First-principles data

orthorhombic Ca₂FeIr₂ (Immm, orthorhombic) / r2SCAN / distance to the convex hull 11 meV atom⁻¹ / cohesive energy 4.97 eV per atom / total DOS at the Fermi energy 0.83 per eV per atom / band value of the electronic specific heat coefficient 9.80 mJ/(mol K²) / ρ_calc 8.58 g/cm³ / E_form (SOC) -0.352 eV per atom
tetragonal Pd₅Ag₂Sb (I4/mmm, tetragonal) / PBEsol, harmonic, at constant volume / constant-volume heat capacity at 298 K (PBEsol, harmonic approximation) 192.8 J/(mol K)